Calculated properties

## Sn₃Sc₆Te₁₁Se (Cm)
r2SCAN+rVV10 results
⟨d⟩ from the Sc site to its 6 NNs: 2.948 Å